formula & symmetry & system & functional & result \\
\hline
PbTiF6 & Fm-3m & - & HSE06+BSE & lowest direct exciton binding energy 2.325 eV; lowest bright exciton energy 4.328 eV; 589 nm refractive index with excitonic contributions included 1.772 \\
K$_2$Au$_2$SnS$_4$ & P$\bar{1}$ & Au vacancy, Wyck. 2i, x/a = 0.47, y/b = 0.28, z/c = 0.18 & r²SCAN+rVV10 with HSE06 band edges & (+/−) charge transition level above the VBM 0.84 eV; (+/−) charge transition level below the CBM 1.82 eV \\